Simulation summary

DFT-HSE06 gives K2Li3Br5 [C2/m] a cell volume of 555.7 Å³, a number of formula units Z of 2 and a volume per atom of 27.78 Å³.

DFT-PBEsol gives Ga3AlAsSb3 [R3m] a cell volume (hexagonal axes, 24 atoms) of 655.3 Å³.

PET-OMAD-S (machine-learned potential) gives titanium(III) phosphate [Cmcm] a cell volume of 254.9 Å³, a number of atoms in the cell of 24 and a volume per atom of 10.62 Å³.

DFT-r2SCAN predicts that Mg2Te3O [P2_1] has a cell volume of 338.0 Å³, a number of atoms in the cell of 12 and a volume per atom of 28.16 Å³.

DFT-HSE06 gives Lu4Pd5In [P4/mmm] a cell volume of 198.9 Å³ and a number of formula units Z of 1.

DFT-r2SCAN gives SiIn [Amm2] a cell volume (Z = 8) of 343.0 Å³.

PET-OMat-S (machine-learned potential) gives Na2Pt [P6_3/mmc] a cell volume of 130.0 Å³, a number of formula units Z of 2 and a volume per atom of 21.66 Å³.

DFT-PBE predicts that Lu2Si4TaNbO16 [P-4m2] has a cell volume of 262.4 Å³ and a number of atoms in the cell of 24.

PBEsol+D3(BJ) gives GaAl2As3 [I-4m2] a cell volume (Z = 2) of 268.5 Å³.

DFT-PBEsol gives NaAgNb2O6 [R3] a cell volume (hexagonal axes) of 358.9 Å³, a number of formula units Z of 3 and a volume per atom of 11.96 Å³.

DFT-PBEsol predicts that Ag2MnGeSe4 [I-42m] has a cell volume (Z = 2) of 392.5 Å³.

MACE-MPA-0 (machine-learned potential) predicts that Ag3In2BiO6 [C2/m] has a cell volume (Z = 2) of 396.6 Å³.

DFT-PBEsol predicts that half-Heusler lithium zinc arsenide has a cell volume of 203.6 Å³ and a number of atoms in the cell of 12.

DFT-PBEsol predicts that V4CrFe [P4/mmm] has a cell volume of 72.03 Å³, a number of atoms in the cell of 6 and a volume per atom of 12.01 Å³.

DFT-PBEsol gives Ag2ZnGeS3Te [Cm] a cell volume of 362.7 Å³ and a number of atoms in the cell of 16.

HISS gives MgScPtRh [F-43m] a cell volume of 253.2 Å³ and a number of formula units Z of 4.

DFT-r2SCAN gives ordered VW0.2Mo0.8 [P4/mmm] a cell volume (10 atoms) of 143.1 Å³.

DFT-PBEsol gives Hf4ZnGaO2 [P-6m2] a cell volume of 121.1 Å³ and a number of formula units Z of 1.

r2SCAN+rVV10 gives CH3NH3SnBr3 [Pm] a cell volume of 199.4 Å³ and a number of atoms in the cell of 12.

DFT-r2SCAN gives KCuMnS3 [P21/m] a cell volume of 243.5 Å³, a number of atoms in the cell of 12 and a volume per atom of 20.29 Å³.

DFT-r2SCAN gives Cd3ZnS3Se [Pm] a cell volume of 196.9 Å³, a number of atoms in the cell of 8 and a volume per atom of 24.62 Å³.

PET-OMAD-S (machine-learned potential) gives LaZnP [P6_3/mmc] a cell volume (Z = 2) of 121.6 Å³ and a volume per atom of 20.27 Å³.

PET-MAD-S 1.6 (machine-learned potential) predicts that Nb6GaBi [Pm-3] has a cell volume (8 atoms) of 146.2 Å³ and a volume per atom of 18.28 Å³.

DFT-PBE predicts that SrCaCd4Sb4 [C2/m] has a cell volume of 609.5 Å³ and a number of formula units Z of 2.

r2SCAN+rVV10 predicts that LiC2HO4·H2O [P1] has a cell volume of 96.91 Å³ and a number of atoms in the cell of 11.

DFT-PBEsol gives matlockite-type BaFI [P4/nmm] a cell volume of 168.0 Å³ and a number of atoms in the cell of 6.

DFT (LDA) gives Sn4C3Ge [R3m] a cell volume (hexagonal axes, 24 atoms) of 424.2 Å³.

DFT-PBEsol gives Sn7Si3C4 [R3m] a cell volume (hexagonal axes) of 809.4 Å³ and a number of formula units Z of 3.

DFT-PBEsol gives HfZr3Ta4Nb4 [Cm] a cell volume of 451.8 Å³ and a number of formula units Z of 2.

DFT-PBEsol gives Sn3Bi2Se6 [P-31m] a cell volume of 314.6 Å³ and a number of formula units Z of 1.

HSE06+D3 gives MgMn2O8 [P-3m1] (remark: doubtful: it relaxed to a cell whose proportions differ from the given one's by over 8%) a cell volume of 162.8 Å³ and a number of formula units Z of 1.

DFT-r2SCAN predicts that ZnS2O6F2 [R-3] has a cell volume (hexagonal axes) of 457.7 Å³ and a number of atoms in the cell of 33.